Calculated properties

tetragonal zinc gallium telluride [P4̄2m] was studied in r2SCAN+rVV10, where its field gradient Vzz (Zn) equals -0.176 ×10²¹ V/m², its field gradient's asymmetry (Zn) equals 0.00, its quadrupole coupling size (Zn) equals 0.520 MHz, its highest NQR line (Zn) equals 0.156 MHz, its field gradient Vzz (Ga) equals 0.32 ×10²¹ V/m² and its field gradient's asymmetry (Ga) equals 0.08. wolframite nickel tungstate was studied in r2SCAN+U, where its mean Bader charge (Ni) equals 1.43 e, its mean Bader charge (W) equals 3.18 e and its mean Bader charge (O) equals -1.15 e.